Simulation summary

Sc2InN3 (C2/m) was studied in DFT-PBEsol, where its conventional cell volume equals 279.0 Å³ and its number of formula units Z equals 4.

Within DFT-PBEsol, ZrNi2 (Fd-3m, no. 227) is found to have a unit-cell volume of 324.6 Å³, a number of atoms in the cell of 24 and a volume per atom of 13.53 Å³.

NaZn2GaO4 (I-42m) was studied in DFT-PBEsol, where its cell volume V (Z = 2) equals 196.9 Å³.

Zr2GeSiO8 (R3m, no. 160) was studied in rigid-ion Morse (force field), where its unit cell volume (hexagonal axes) equals 917.1 Å³ and its number of formula units Z equals 3.

Within DFT-PBEsol, SrCa3Ir2Ag2N2 (Pmna, no. 53) is found to have a unit-cell volume of 389.5 Å³ and a number of formula units Z of 2.

Within r2SCAN+rVV10, Na4La3YTe8 (R-3m, no. 166) is found to have a unit cell volume (hexagonal axes) of 1603 Å³, a number of formula units Z of 3 and a volume per atom of 33.40 Å³.

Within DFT-r2SCAN, SnGe (P63/mmc) is found to have a unit cell volume of 96.32 Å³ and a number of atoms in the cell of 4.

Within DFT (LDA), MnP-type CrAs is found to have a volume of the unit cell of 106.1 Å³, a number of atoms in the cell of 8 and a volume per atom of 13.26 Å³.

Zn3Mo2O9 (P21/m) was studied in r2SCANh, where its unit cell volume (28 atoms) equals 408.0 Å³.

Within AM05, Ru3Rh2Al5 (P2/m, no. 10) is found to have a volume of the unit cell of 131.0 Å³ and a number of atoms in the cell of 10.

Within vdW-DF, ScAuTe2 (R-3m, no. 166) is found to have a cell volume (hexagonal axes, Z = 3) of 346.6 Å³.

monoclinic BaCO3 (P2_1/m, no. 11) was studied in WC, where its volume of the unit cell equals 155.7 Å³, its number of formula units Z equals 2 and its volume per atom equals 15.57 Å³.

AgAu (P3m1, no. 156) was studied in DFT-PBE, where its cell volume V (4 atoms) equals 72.35 Å³ and its volume per atom equals 18.09 Å³.

W3Ir5 (Cmmm, no. 65) was studied in DFT-r2SCAN, where its volume of the unit cell equals 235.2 Å³ and its number of atoms in the cell equals 16.

Within rMS-RPBEl, LiRhS2 (P-3m1, no. 164) is found to have a volume of the unit cell (4 atoms) of 63.95 Å³ and a volume per atom of 15.99 Å³.

La27CrIr17 (P1, no. 1) was studied in DFT-r2SCAN, where its volume of the unit cell (45 atoms) equals 1214 Å³.